First-principles data

CaRuAl4As2 (R-3m) by r²SCAN => volume of the conventional unit cell (hexagonal axes) 474.0 Å³, number of atoms in the cell 24
rhombohedral ordered In0.5Ga1.5O3 (R32) by GFN1-xTB (tight binding) => unit-cell volume (hexagonal axes) 664.3 Å³, number of atoms in the cell 60
orthorhombic V2OsBe (Ama2) by r²SCAN => cell volume (16 atoms) 194.4 Å³, volume per atom 12.15 Å³
hexagonal Zr2CdN (P63/mmc) by PBEsol => unit-cell volume 136.6 Å³, number of formula units Z 2, volume per atom 17.08 Å³
rhombohedral Na5Pd2Tl5 (R-3m) by r²SCAN => cell volume V (hexagonal axes) 859.3 Å³, number of atoms in the cell 36
cubic CsNaSe (F-43m) by r²SCAN => volume of the unit cell (Z = 4) 488.2 Å³
tetragonal Mg4Sn5 (I4/mmm) by r²SCAN => volume of the conventional unit cell 435.1 Å³, number of formula units Z 2
monoclinic Ag2HgGeS2Te2 (C2) by PET-OMat-S (machine-learned potential) => cell volume (Z = 2) 453.3 Å³, volume per atom 28.33 Å³